Calculations on SrHfRh (P4/nmm, No. 129) with r2SCAN meta-GGA yield a convex hull distance ΔE_hull of 123 meV/atom, a cohesive energy (E_coh) of 5.04 eV atom⁻¹, an electronic density of states at the Fermi level N(EF) of 0.87 per eV per atom, a bare linear specific-heat coefficient γb of 6.18 mJ/(mol K²), a theoretical density of 7.42 g cm⁻³ and a heat of formation with spin-orbit effects included of -0.510 eV atom⁻¹.
Calculations on ScNiPd (C2/m, No. 12) with r2SCAN meta-GGA yield a convex hull distance ΔE_hull of 102 meV/atom, a cohesive energy (E_coh) of 4.86 eV atom⁻¹, an electronic density of states at the Fermi level N(EF) of 0.40 per eV per atom, a bare linear specific-heat coefficient γb of 2.85 mJ/(mol K²) and a theoretical density of 7.78 g cm⁻³.
Calculations on TiCr2AlC2 (P63/mmc, No. 194) with PBEsol+DMFT yield an electronic specific heat coefficient of 17.202 mJ/(mol K²).
With r2SCAN meta-GGA, we obtain for MgPd14Ga (P4/mmm, No. 123) a convex hull distance ΔE_hull of 16 meV/atom, a cohesive energy (E_coh) of 4.12 eV atom⁻¹, an electronic density of states at the Fermi level N(EF) of 1.13 per eV per atom, a bare linear specific-heat coefficient γb of 42.7 mJ/(mol K²) and a theoretical density of 11.05 g cm⁻³.